Calculated properties

Q: What does PET-OMAD-S (machine-learned potential) give for MoBaO4 in P2_1/m, No. 11?
A: The softest optical mode frequency at q = 0 (negative if unstable) is 45.42 1/cm.

Q: What does PET-OMat-S (machine-learned potential) give for HfV5Sn2 in P-4m2?
A: The softest optical mode frequency at q = 0 (negative if unstable) is 75.98 1/cm.

Task: estimate the rVV10 result for TiSnS2Se2 in Pm (at 2 GPa).
Answer: softest optical mode frequency at q = 0 (negative if unstable) 62.98 1/cm

Q: What does PET-OMat-S (machine-learned potential) give for Ni7Cr in P4/mmm, No. 123?
A: The softest optical mode frequency at q = 0 (negative if unstable) is 146.9 1/cm.

Q: What does r2SCAN give for Ge2C3 in I-4m2?
A: The softest optical mode frequency at q = 0 (negative if unstable) is 100.8 1/cm.

Q: What does PET-OMAD-S (machine-learned potential) give for ZnHg4S5 in I-4m2, No. 119 (under uniaxial strain of +1% in the [100] direction)?
A: The softest optical mode frequency at q = 0 (negative if unstable) is 15.27 1/cm.

Q: What does PBEsol give for Sc2B in R-3m, No. 166 (lattice parameters set to Y2B values)?
A: The softest optical mode frequency at q = 0 (negative if unstable) is 190.5 1/cm.

Task: estimate the MACE-MPA-0 (machine-learned potential) result for NbTiP2 in R3m, No. 160.
Answer: softest optical mode frequency at q = 0 (negative if unstable) 158.2 1/cm

Q: What does PET-OMat-S (machine-learned potential) give for Co3IrNb2 in R-3m, No. 166?
A: The softest optical mode frequency at q = 0 (negative if unstable) is -64.99 1/cm.

Q: What does LDA give for BiSeBr in P6_3mc, No. 186 (+0.75% (0001) biaxial strain)?
A: The softest optical mode frequency at q = 0 (negative if unstable) is 22.52 1/cm.

Q: What does PBEsol give for Cs2TiSe3 in Cmcm?
A: The softest optical mode frequency at q = 0 (negative if unstable) is 32.21 1/cm.

Task: estimate the PBEsol result for GaAlY6Se4 in C2/m, No. 12.
Answer: softest optical mode frequency at q = 0 (negative if unstable) 82.30 1/cm

Q: What does PBEsol give for In6BAs7 in R3m, No. 160?
A: The softest optical mode frequency at q = 0 (negative if unstable) is 24.89 1/cm.

Q: What does r2SCAN give for AuPt5 in P4/mmm, No. 123 (-2.4% (001) biaxial strain)?
A: The softest optical mode frequency at q = 0 (negative if unstable) is 35.02 1/cm.

Task: estimate the MACE-MPA-0+D3(BJ) (machine-learned potential) result for HfS in I41md (-3% biaxial strain in the (001) plane).
Answer: softest optical mode frequency at q = 0 (negative if unstable) 101.9 1/cm

Q: What does r2SCAN give for Ta2O5 in Cmmm, No. 65 (strained +1.8% in shear between [100] and [010])?
A: The softest optical mode frequency at q = 0 (negative if unstable) is -31.84 1/cm.